Computed values

formula; symmetry; method; remark; result
LaCuZn; #44; PBE; -; "unit-cell volume (Z = 4) 257.9 Å³; volume per atom 21.49 Å³"
Be₂Si₂C₃; #119; r2SCAN; -; "volume of the unit cell 122.5 Å³; number of formula units Z 2; volume per atom 8.750 Å³"
tetragonal tungsten disilicide; -; vdW-DF3-opt2; -; "cell volume V (6 atoms) 81.48 Å³; volume per atom 13.58 Å³"
K₃NaSn₃Se₈; #125; PBE+D3; -; "conventional cell volume 888.9 Å³; number of formula units Z 2; volume per atom 29.63 Å³"
SnPb₃O₄; #107; MACE-MPA-0 (machine-learned potential); -; "volume of the unit cell 352.7 Å³; number of formula units Z 2"
Tc₂Al₃; #164; r2SCAN+rVV10; -; "volume of the conventional unit cell 81.90 Å³; number of atoms in the cell 5"
TlPb2Nb3O10; C2/m; r2SCAN; -; "cell volume V 1821 Å³; number of atoms in the cell 128; volume per atom 14.23 Å³"
Au₈SnSb₆; #2; r2SCAN; -; cell volume V (15 atoms) 365.1 Å³
ScAl₂BAs₄; #156; PBE; -; "cell volume 178.4 Å³; number of formula units Z 1"
Fe₇Co₅Ni₂; #65; PBE; -; unit cell volume (28 atoms) 323.0 Å³
Ba₂ScPuO₆; #225; r2SCAN; -; cell volume (Z = 4) 607.6 Å³
Be4Fe3RuSi4; Imm2; r2SCAN; -; "cell volume 239.8 Å³; number of atoms in the cell 24"
Ti₅HgB₈; #187; r2SCAN; -; "volume of the unit cell 139.9 Å³; number of formula units Z 1"
Ni2ZrAl; Fm-3m; r2SCANh; -; unit cell volume (16 atoms) 224.2 Å³
Pd3PtGe2Si2; Cm; MACE-MPA-0 (machine-learned potential); -; unit cell volume (32 atoms) 501.4 Å³
Ta4Al5; I4/mmm; r2SCAN; -; conventional cell volume (18 atoms) 293.9 Å³
CdY; Pm-3m; PET-OMat-S (machine-learned potential); -; "conventional cell volume 52.80 Å³; number of atoms in the cell 2; volume per atom 26.40 Å³"
CsSiI₃; #160; r2SCAN+rVV10; -; "conventional cell volume (hexagonal axes) 611.1 Å³; number of formula units Z 3"
YCuIn; #194; r2SCAN; -; volume of the conventional unit cell (6 atoms) 129.2 Å³
PdAlSi; #216; r2SCAN; -; "volume of the conventional unit cell 193.8 Å³; number of formula units Z 4"
BaSiP₂; #122; r2SCAN+rVV10; -; "cell volume 389.8 Å³; number of atoms in the cell 16"
PbAl₂ZrO₆; #38; SevenNet-l3i5 (machine-learned potential); -; unit cell volume (Z = 2) 232.6 Å³
CuI; P4/nmm; LDA; -; "unit cell volume 96.77 Å³; number of formula units Z 2; volume per atom 24.19 Å³"
CoCu₄In; #216; PET-OMat-S (machine-learned potential); not the ground state; "unit cell volume 323.4 Å³; number of formula units Z 4"
TiMoSi; #156; PBEsol; -; volume of the unit cell (3 atoms) 46.62 Å³
Ga₃PBiSb; #156; PET-OMAD-S (machine-learned potential); -; "unit-cell volume 158.8 Å³; number of formula units Z 1"
KNa₂CuO₂; #139; SevenNet-l3i5 (machine-learned potential); -; "unit cell volume 205.9 Å³; number of atoms in the cell 12"
BaCd₂P₂; #164; LDA; -; "unit-cell volume 120.2 Å³; number of formula units Z 1"
silver (Ag); -; LDA; -; volume of the unit cell (4 atoms) 64.58 Å³
iron vanadate (FeVO₄); #63; r2SCAN+U; -; "unit-cell volume 286.6 Å³; number of formula units Z 4; volume per atom 11.94 Å³"
NbMo₆; #166; GAM; -; "conventional cell volume (hexagonal axes) 336.8 Å³; number of atoms in the cell 21"
Sr₂Sc₂Sn₂O; #139; r2SCAN; -; "volume of the conventional unit cell 353.6 Å³; number of formula units Z 2"